BaCdCu2O4 (Cmmm)
functional: r²SCAN
cell volume: 255.0 Å³
number of atoms in the cell: 16
volume per atom: 15.94 Å³